{"compound": "Ca2RhPt3Ge4", "space_group": "P-4m2", "method": "r²SCAN", "formation energy relative to the convex hull [meV per atom]": 3, "cohesive energy per atom [eV per atom]": 5.07, "DOS(EF) [per eV per atom]": 0.34, "unenhanced Sommerfeld coefficient γ [mJ/(mol K²)]": 8.1, "density ρ [g/cm^3]": 9.57, "SOC-corrected formation energy [eV per atom]": -0.838}
{"compound": "Ca2Pd3SnGe4", "space_group": "P-4m2", "method": "r²SCAN", "formation energy relative to the convex hull [meV per atom]": 59, "cohesive energy per atom [eV per atom]": 4.11, "DOS(EF) [per eV per atom]": 0.33, "unenhanced Sommerfeld coefficient γ [mJ/(mol K²)]": 7.8, "density ρ [g/cm^3]": 6.80, "SOC-corrected formation energy [eV per atom]": -0.581}
{"compound": "vanadium(III) bromide (VBr3)", "space_group": "P-1", "method": "r²SCAN+U+rVV10", "vibrational entropy S_vib at T = 50 K [J/(mol K)]": 24.0, "vibrational entropy S_vib at T = 100 K [J/(mol K)]": 61.6, "vibrational entropy S_vib at T = 200 K [J/(mol K)]": 117.6, "vibrational entropy S_vib at T = 298 K [J/(mol K)]": 154.4, "vibrational entropy S_vib at T = 600 K [J/(mol K)]": 222.4, "vibrational entropy S_vib at T = 1000 K [J/(mol K)]": 272.8, "observed": "VBr3 (R-3): standard entropy = 142.3 J/(mol K) (298.15 K)"}
{"compound": "tellurium dioxide (TeO2)", "space_group": "P21/c", "method": "a learned potential, harmonic, on a structure that the potential relaxed and DFT didn't", "upper-to-lower edge frequency ratio of the lowest phonon band gap (machine-learning potential, 1 if no gap)": 1.16, "zero-point energy from a machine-learned potential [meV per atom]": 66.3, "vibrational entropy at 298 K from a machine-learning potential [J/(mol K)]": 67.2, "observed": "TeO2 (P41212): standard entropy = 73.7 J/(mol K) (298 K)"}
{"compound": "LiErGe", "space_group": "P-62m", "method": "r²SCAN", "formation energy relative to the convex hull [meV per atom]": 0.0, "DOS(EF) [per eV per atom]": 0.04, "unenhanced Sommerfeld coefficient γ [mJ/(mol K²)]": 0.30, "density ρ [g/cm^3]": 6.93}
{"compound": "Ca6PtAg3", "space_group": "P21/m", "method": "r²SCAN", "formation energy relative to the convex hull [meV per atom]": 83, "cohesive energy per atom [eV per atom]": 3.04, "DOS(EF) [per eV per atom]": 0.56, "unenhanced Sommerfeld coefficient γ [mJ/(mol K²)]": 13.2, "density ρ [g/cm^3]": 4.30, "SOC-corrected formation energy [eV per atom]": -0.354}
{"compound": "Hf2PtAu3", "space_group": "P4mm", "method": "r²SCAN", "formation energy relative to the convex hull [meV per atom]": 0.0, "cohesive energy per atom [eV per atom]": 5.59, "DOS(EF) [per eV per atom]": 0.23, "unenhanced Sommerfeld coefficient γ [mJ/(mol K²)]": 3.24, "density ρ [g/cm^3]": 17.57, "SOC-corrected formation energy [eV per atom]": -0.830}
{"compound": "AgPbI3", "space_group": "Cmc21", "method": "a learned potential, harmonic, on a structure that the potential relaxed and DFT didn't", "upper-to-lower edge frequency ratio of the lowest phonon band gap (machine-learning potential, 1 if no gap)": 1, "zero-point energy from a machine-learned potential [meV per atom]": 12.8, "vibrational entropy at 298 K from a machine-learning potential [J/(mol K)]": 286.5}
{"compound": "Tb5O4(SeO3)2Cl3", "space_group": "C2/m", "method": "r²SCAN", "heat capacity at 50 K and constant volume [J/(mol K)]": 102, "heat capacity at 100 K and constant volume [J/(mol K)]": 218, "heat capacity at 200 K and constant volume [J/(mol K)]": 346, "heat capacity at 298 K and constant volume [J/(mol K)]": 408, "heat capacity at 600 K and constant volume [J/(mol K)]": 470, "heat capacity at 1000 K and constant volume [J/(mol K)]": 488}
{"compound": "Ba2Rh5B4", "space_group": "Fmmm", "method": "r²SCAN", "formation energy relative to the convex hull [meV per atom]": 6, "cohesive energy per atom [eV per atom]": 5.63, "DOS(EF) [per eV per atom]": 0.44, "unenhanced Sommerfeld coefficient γ [mJ/(mol K²)]": 11.4, "density ρ [g/cm^3]": 8.35}
{"compound": "Ba5Re3O15Cl", "space_group": "P63cm", "method": "r²SCAN", "vibrational entropy S_vib at T = 50 K [J/(mol K)]": 86, "vibrational entropy S_vib at T = 100 K [J/(mol K)]": 233, "vibrational entropy S_vib at T = 200 K [J/(mol K)]": 463, "vibrational entropy S_vib at T = 298 K [J/(mol K)]": 638, "vibrational entropy S_vib at T = 600 K [J/(mol K)]": 998, "vibrational entropy S_vib at T = 1000 K [J/(mol K)]": 1291}
{"compound": "Sc2TaIr9", "space_group": "P4/mmm", "method": "r²SCAN", "formation energy relative to the convex hull [meV per atom]": 9, "cohesive energy per atom [eV per atom]": 7.37, "DOS(EF) [per eV per atom]": 0.92, "unenhanced Sommerfeld coefficient γ [mJ/(mol K²)]": 25.9, "density ρ [g/cm^3]": 18.5, "SOC-corrected formation energy [eV per atom]": -0.690}
{"compound": "ZrZnIn", "space_group": "P63/mmc", "method": "r²SCAN", "formation energy relative to the convex hull [meV per atom]": 29, "cohesive energy per atom [eV per atom]": 3.55, "DOS(EF) [per eV per atom]": 0.33, "unenhanced Sommerfeld coefficient γ [mJ/(mol K²)]": 2.34, "density ρ [g/cm^3]": 7.73}
{"compound": "Y2Ir3Si4", "space_group": "Cmce", "method": "r²SCAN", "formation energy relative to the convex hull [meV per atom]": 115, "cohesive energy per atom [eV per atom]": 6.36, "DOS(EF) [per eV per atom]": 0.39, "unenhanced Sommerfeld coefficient γ [mJ/(mol K²)]": 8.37, "density ρ [g/cm^3]": 9.84, "SOC-corrected formation energy [eV per atom]": -0.987}
{"compound": "BaB4Se7", "space_group": "Pmn21", "method": "r²SCAN", "vibrational entropy S_vib at T = 50 K [J/(mol K)]": 35, "vibrational entropy S_vib at T = 100 K [J/(mol K)]": 108, "vibrational entropy S_vib at T = 200 K [J/(mol K)]": 229, "vibrational entropy S_vib at T = 298 K [J/(mol K)]": 320, "vibrational entropy S_vib at T = 600 K [J/(mol K)]": 506, "vibrational entropy S_vib at T = 1000 K [J/(mol K)]": 654}
{"compound": "Zr3Co2PdAl3", "space_group": "P-62m", "method": "PBEsol+DMFT", "electronic heat capacity coefficient [mJ/(mol K²)]": 12.519}